Task: estimate the r2SCAN with spin–orbit coupling result for conduction electrons in Ag2MgGaF7 weberite.
Answer: maximum PF/τ at 300 K 3.1 ×10¹⁰ W/(m K² s), maximum PF/τ at 600 K 8.5 ×10¹⁰ W/(m K² s) and maximum PF/τ at 900 K 15 ×10¹⁰ W/(m K² s)

Task: estimate the r²SCAN result for cubic ScMgPt2 (No. 225).
Answer: mean atoms-in-molecules (AIM) basin volume for Sc 9.7 Å³, mean atoms-in-molecules (AIM) basin volume for Mg 5.3 Å³ and mean atoms-in-molecules (AIM) basin volume for Pt 25.8 Å³

Task: estimate the r2SCAN+rVV10 result for a neutral B vacancy in Nd2BC (C2/m) (B-rich).
Answer: defect formation enthalpy ΔH_f 1.70 eV

Q: What does LDA give for triclinic C7H7ClN2S (No. 2) (pressurized to 2 GPa) (remark: doubtful)?
A: The reciprocal of the direction-averaged inverse hole effective mass is 2.938 m_e.

Measurements on ZnSe (F-43m) find a band gap of 2.69 eV (bulk, UV-Vis absorption).
Q: What does vdW-DF3-opt2 give for tetragonal zinc monoselenide (No. 87)?
A: The theoretical bandgap is 1.07 eV.

Q: What does r²SCAN give for RbCu2H3 (Cmcm)?
A: The electron band mass is 0.45 m_e.

Q: What does GW (G0W0@r2SCAN) give for monoclinic ordered CsZnAs0.5P0.5 (No. 12)?
A: The theoretical bandgap is 1.19 eV.

Task: estimate the r²SCAN result for monoclinic FePd6Au2 (No. 12).
Answer: absolute value of the spin moment μ_S at the Fe site (SOC included) 3.60 μ_B, absolute value of the spin moment μ_S at the Pd site (SOC included) 0.23 μ_B and total spin mag. moment incl. SO coupling 4.95 μB per formula unit